Simulation summary

formula, space group, method, ε1 at 633 nm, ε2 at 633 nm
tetragonal CeRuSi, "P4/nmm, tetragonal", r²SCAN, 4.8, 17
Ti5Ta2Rh, Fmm2, r²SCAN, -1.8, 23
rhombohedral CaNiCu2, "R-3m, rhombohedral", r²SCAN, -4.6, 15
TiMnCo2, P4/mmm, r²SCAN, 23, 26
tetragonal Y5AgZn4, "P4/mmm, tetragonal", r²SCAN, 0.74, 15
tetragonal ordered YGa0.2Al0.8, "P4/mmm, tetragonal", r²SCAN, -1.7, 32
orthorhombic Ni3Al2, "Fdd2, orthorhombic", r²SCAN, -1.2, 18
tetragonal WNiPt6, "I4/mmm, tetragonal", r²SCAN, -11, 32
La3Zn7Ga4, C2/m, r²SCAN, -5.0, 29
tetragonal Sc2Pt4AlSi3, "P-4m2, tetragonal", r²SCAN, 0.89, 15
tetragonal Y2Au4InAl3, "P-4m2, tetragonal", r²SCAN, -5.2, 10
orthorhombic BaRu2C2, "Fddd, orthorhombic", r²SCAN, 12, 16